{"compound": "orthorhombic ZrFe3Co2", "space_group": "Imm2", "method": "MACE-MPA-0 (machine-learned potential)", "remark": "doubtful: the cell and its end members may not have kept one structure", "energy of mixing from ZrCo5 and ZrFe5 in the F-43m structure [meV/atom]": -34.50}